Formula	Symmetry	Functional	Result
NbMoAl6	No. 123	SOGGA	unit-cell volume (8 atoms) 121.3 Å³; volume per atom 15.17 Å³
Zr	No. 225	DFT-r2SCAN	conventional cell volume (4 atoms) 92.96 Å³
Sc5MgOs4	No. 83	DFT-r2SCAN	unit cell volume 174.0 Å³; number of formula units Z 1
CuIn2	No. 139	SevenNet-0 (machine-learned potential)	cell volume 124.3 Å³; number of atoms in the cell 6; volume per atom 20.71 Å³
In3TiSn2N2	No. 156	PET-OMat-S (machine-learned potential)	volume of the conventional unit cell 162.9 Å³; number of atoms in the cell 8
Fe6InSi	No. 166	DFT-PBEsol	unit cell volume (hexagonal axes, 24 atoms) 282.9 Å³
Cs3FeBr5	No. 140	r2SCAN+U+rVV10	conventional cell volume 1372 Å³; number of atoms in the cell 36; volume per atom 38.10 Å³
Pb2ZnTe3	P-3m1	PET-OMAD-S (machine-learned potential)	volume of the unit cell (Z = 1) 176.9 Å³
Ca5Ag4Au	P4/mmm	DFT-r2SCAN	cell volume (10 atoms) 247.0 Å³
Cu3Ti	No. 225	WC	cell volume V 197.8 Å³; number of atoms in the cell 16
LaBN2	P-1	r2SCAN+rVV10	cell volume V (24 atoms) 302.6 Å³
GaVO4	No. 63	DFT-PBEsol	unit-cell volume (Z = 4) 275.9 Å³
fluorite-type NiSi2	-	DFT (LDA)	unit cell volume (12 atoms) 154.1 Å³; volume per atom 12.84 Å³
SnPdTe3S	No. 8	rev-vdW-DF2	unit-cell volume 316.8 Å³; number of atoms in the cell 12; volume per atom 26.40 Å³
ilmenite-type LiNbO3	R-3	PET-OMAD-S (machine-learned potential)	volume of the unit cell (hexagonal axes, 30 atoms) 330.8 Å³
Ti2O3	No. 12	r2SCAN+U	unit cell volume 222.0 Å³; number of formula units Z 4
LuTaN2O	No. 26	DFT-PBEsol	unit-cell volume 122.3 Å³; number of atoms in the cell 10
ZrCu4In	No. 216	DFT-PBE	unit cell volume (24 atoms) 360.2 Å³
YMnB	P4/nmm	DFT-r2SCAN	unit cell volume (6 atoms) 100.6 Å³
MgC2	No. 139	PET-OMAD-S (machine-learned potential)	cell volume V (6 atoms) 72.16 Å³
Ru5Rh	No. 164	DFT-PBE	unit-cell volume 165.7 Å³; number of formula units Z 2
Ga2AlAs3	No. 22	DFT-PBEsol	unit cell volume 438.8 Å³; number of formula units Z 4
Ni7Pt	No. 123	SevenNet-0 (machine-learned potential)	unit cell volume (8 atoms) 91.68 Å³; volume per atom 11.46 Å³
Ta4ZrNbW2Co4	No. 38	r2SCAN+SOC	unit cell volume 365.7 Å³; number of atoms in the cell 24
PdCoIn4	No. 123	PET-OMat-S (machine-learned potential)	cell volume V (Z = 1) 127.4 Å³
Sc2AlN3	No. 10	DFT-PBEsol	cell volume V 124.1 Å³; number of atoms in the cell 12; volume per atom 10.34 Å³
SrAg2Sn2	No. 139	rev-vdW-DF2	unit cell volume (Z = 2) 266.0 Å³
AgSbS2	No. 13	DFT-PBEsol	cell volume 332.6 Å³; number of atoms in the cell 16
AuAg2Sn	P-6m2	MACE-MPA-0 (machine-learned potential)	unit cell volume (Z = 1) 80.93 Å³
Nb	Im-3m	BLYP	unit cell volume (2 atoms) 37.71 Å³
C4H14I6N2Pb	P21/c	r2SCAN+rVV10	conventional cell volume (54 atoms) 939.6 Å³; volume per atom 17.40 Å³
CsK2Ac3Te6	No. 12	HISS+SOC	unit-cell volume 1042 Å³; number of formula units Z 2